DFT results

Ba2Pd6AlB (No. 166) by r2SCAN -> Ba 5d PDOS at E_F (states/eV/Ba atom) 0.31, Pd 4d PDOS at E_F (states/eV/Pd atom) 0.18, Al 3p PDOS at E_F (states/eV/Al atom) 0.49, B 2p PDOS at E_F (states/eV/B atom) 0.91
Sc4RuGa (No. 123) by r2SCAN -> Sc 3d PDOS at E_F (states/eV/Sc atom) 0.86, Ru 4d PDOS at E_F (states/eV/Ru atom) 0.28, Ga 4s PDOS at E_F (states/eV/Ga atom) 0.021, Ga 4p PDOS at E_F (states/eV/Ga atom) 0.32
ThCo2GeC (No. 63) by r2SCAN -> Th 6d PDOS at E_F (states/eV/Th atom) 0.35, Th 5f PDOS at E_F (states/eV/Th atom) 0.27, Co 3d PDOS at E_F (states/eV/Co atom) 0.75, Ge 4s PDOS at E_F (states/eV/Ge atom) 0.031, Ge 4p PDOS at E_F (states/eV/Ge atom) 0.18, C 2p PDOS at E_F (states/eV/C atom) 0.29
ScMgPdZn (No. 216) by r2SCAN -> Sc 3d PDOS at E_F (states/eV/Sc atom) 1.08, Pd 4d PDOS at E_F (states/eV/Pd atom) 0.17, Zn 3d PDOS at E_F (states/eV/Zn atom) 0.011
Hf2GaTe (No. 63) by r2SCAN+rVV10 -> Hf 5d PDOS at E_F (states/eV/Hf atom) 0.48, Ga 4s PDOS at E_F (states/eV/Ga atom) 0.005, Ga 4p PDOS at E_F (states/eV/Ga atom) 0.094, Te 5s PDOS at E_F (states/eV/Te atom) 0.009, Te 5p PDOS at E_F (states/eV/Te atom) 0.065
LaNi9In2 (P4/mbm) by r2SCAN -> La 5d PDOS at E_F (states/eV/La atom) 0.32, La 4f PDOS at E_F (states/eV/La atom) 0.080, Ni 3d PDOS at E_F (states/eV/Ni atom) 0.80, In 5s PDOS at E_F (states/eV/In atom) 0.063, In 5p PDOS at E_F (states/eV/In atom) 0.27
Sr4Ti4O11 (No. 38) by r2SCAN+U -> Sr 4d PDOS at E_F (states/eV/Sr atom) 0.028, Ti 3d PDOS at E_F (states/eV/Ti atom) 0.71, O 2p PDOS at E_F (states/eV/O atom) 0.022
TaRhPt3 (No. 15) by r2SCAN -> Ta 5d PDOS at E_F (states/eV/Ta atom) 0.70, Rh 4d PDOS at E_F (states/eV/Rh atom) 1.37, Pt 5d PDOS at E_F (states/eV/Pt atom) 0.76
Ba2AuIn7 (P4mm) by r2SCAN -> Ba 5d PDOS at E_F (states/eV/Ba atom) 0.35, Au 5d PDOS at E_F (states/eV/Au atom) 0.077, In 5s PDOS at E_F (states/eV/In atom) 0.057, In 5p PDOS at E_F (states/eV/In atom) 0.31
Fe2MnGa (No. 71) by r2SCAN -> Fe 3d PDOS at E_F (states/eV/Fe atom) 0.66, Mn 3d PDOS at E_F (states/eV/Mn atom) 0.53, Ga 4s PDOS at E_F (states/eV/Ga atom) 0.052, Ga 4p PDOS at E_F (states/eV/Ga atom) 0.21
BaPt2Ga2 (No. 70) by r2SCAN -> Ba 5d PDOS at E_F (states/eV/Ba atom) 0.27, Pt 5d PDOS at E_F (states/eV/Pt atom) 0.13, Ga 4s PDOS at E_F (states/eV/Ga atom) 0.039, Ga 4p PDOS at E_F (states/eV/Ga atom) 0.29
Ta (No. 223) by r2SCAN -> Ta 5d PDOS at E_F (states/eV/Ta atom) 0.42
Y3Sc (Imm2) by r2SCAN -> Y 4d PDOS at E_F (states/eV/Y atom) 0.75, Sc 3d PDOS at E_F (states/eV/Sc atom) 0.79
La2Cu4AgSn3 (No. 115) by r2SCAN -> La 5d PDOS at E_F (states/eV/La atom) 0.68, La 4f PDOS at E_F (states/eV/La atom) 0.091, Cu 3d PDOS at E_F (states/eV/Cu atom) 0.093, Ag 4d PDOS at E_F (states/eV/Ag atom) 0.042, Sn 5s PDOS at E_F (states/eV/Sn atom) 0.023, Sn 5p PDOS at E_F (states/eV/Sn atom) 0.36
Zr3Ta3FeGa2 (No. 189) by r2SCAN -> Zr 4d PDOS at E_F (states/eV/Zr atom) 0.74, Ta 5d PDOS at E_F (states/eV/Ta atom) 0.79, Fe 3d PDOS at E_F (states/eV/Fe atom) 0.63, Ga 4s PDOS at E_F (states/eV/Ga atom) 0.009, Ga 4p PDOS at E_F (states/eV/Ga atom) 0.22
Hf2MnFe5B2 (P4/mbm) by r2SCAN -> Hf 5d PDOS at E_F (states/eV/Hf atom) 0.20, Mn 3d PDOS at E_F (states/eV/Mn atom) 0.30, Fe 3d PDOS at E_F (states/eV/Fe atom) 0.73, B 2p PDOS at E_F (states/eV/B atom) 0.099
Ni8GeP2 (Immm) by r2SCAN -> Ni 3d PDOS at E_F (states/eV/Ni atom) 0.62, Ge 4s PDOS at E_F (states/eV/Ge atom) 0.036, Ge 4p PDOS at E_F (states/eV/Ge atom) 0.32, P 3p PDOS at E_F (states/eV/P atom) 0.35
NaBi (No. 123) by r2SCAN+rVV10 -> Bi 6s PDOS at E_F (states/eV/Bi atom) 0.031, Bi 6p PDOS at E_F (states/eV/Bi atom) 0.59
Hf3Pt12Al (P4/mmm) by r2SCAN -> Hf 5d PDOS at E_F (states/eV/Hf atom) 0.059, Pt 5d PDOS at E_F (states/eV/Pt atom) 0.33, Al 3p PDOS at E_F (states/eV/Al atom) 0.072
Ta3C (No. 59) by r2SCAN -> Ta 5d PDOS at E_F (states/eV/Ta atom) 0.42, C 2p PDOS at E_F (states/eV/C atom) 0.068
Fe3NiAs8 (No. 10) by r2SCAN -> Fe 3d PDOS at E_F (states/eV/Fe atom) 0.50, Ni 3d PDOS at E_F (states/eV/Ni atom) 0.14, As 4s PDOS at E_F (states/eV/As atom) 0.010, As 4p PDOS at E_F (states/eV/As atom) 0.099
BiRhIrO6 (No. 102) by r2SCAN -> Bi 6s PDOS at E_F (states/eV/Bi atom) 0.17, Bi 6p PDOS at E_F (states/eV/Bi atom) 0.029, Rh 4d PDOS at E_F (states/eV/Rh atom) 0.78, Ir 5d PDOS at E_F (states/eV/Ir atom) 0.76, O 2p PDOS at E_F (states/eV/O atom) 0.24
MgRh2Zn2 (No. 127) by r2SCAN -> Rh 4d PDOS at E_F (states/eV/Rh atom) 0.37, Zn 3d PDOS at E_F (states/eV/Zn atom) 0.007
TbNiGa4 (No. 63) by r2SCAN -> Tb 5d PDOS at E_F (states/eV/Tb atom) 0.42, Ni 3d PDOS at E_F (states/eV/Ni atom) 0.31, Ga 4s PDOS at E_F (states/eV/Ga atom) 0.048, Ga 4p PDOS at E_F (states/eV/Ga atom) 0.20
L12 Fe3Ga (Pm-3m) by r2SCAN -> Fe 3d PDOS at E_F (states/eV/Fe atom) 0.41, Ga 4s PDOS at E_F (states/eV/Ga atom) 0.019, Ga 4p PDOS at E_F (states/eV/Ga atom) 0.22
CrRh3Zn2 (Cmmm) by r2SCAN -> Cr 3d PDOS at E_F (states/eV/Cr atom) 0.36, Rh 4d PDOS at E_F (states/eV/Rh atom) 0.36, Zn 3d PDOS at E_F (states/eV/Zn atom) 0.011
Eu11Zn6As12 (C2/m) by r2SCAN+rVV10 -> Eu 5d PDOS at E_F (states/eV/Eu atom) 0.096, Eu 4f PDOS at E_F (states/eV/Eu atom) 0.37, Zn 3d PDOS at E_F (states/eV/Zn atom) 0.002, As 4s PDOS at E_F (states/eV/As atom) 0.006, As 4p PDOS at E_F (states/eV/As atom) 0.064
TiTa3N4 (No. 221) by r2SCAN -> Ti 3d PDOS at E_F (states/eV/Ti atom) 0.92, Ta 5d PDOS at E_F (states/eV/Ta atom) 0.59, N 2p PDOS at E_F (states/eV/N atom) 0.12
CaPd2Au (No. 123) by r2SCAN -> Ca 3d PDOS at E_F (states/eV/Ca atom) 0.25, Pd 4d PDOS at E_F (states/eV/Pd atom) 0.12, Au 5d PDOS at E_F (states/eV/Au atom) 0.039
Ta4W3Al (No. 47) by r2SCAN -> Ta 5d PDOS at E_F (states/eV/Ta atom) 0.41, W 5d PDOS at E_F (states/eV/W atom) 0.47, Al 3p PDOS at E_F (states/eV/Al atom) 0.24
CaScSn2 (Amm2) by r2SCAN -> Ca 3d PDOS at E_F (states/eV/Ca atom) 0.49, Sc 3d PDOS at E_F (states/eV/Sc atom) 1.33, Sn 5s PDOS at E_F (states/eV/Sn atom) 0.015, Sn 5p PDOS at E_F (states/eV/Sn atom) 0.36
Rb2Cd3ScF12 (No. 166) by r2SCAN -> Cd 4d PDOS at E_F (states/eV/Cd atom) 0.18, Sc 3d PDOS at E_F (states/eV/Sc atom) 0.005, F 2p PDOS at E_F (states/eV/F atom) 0.15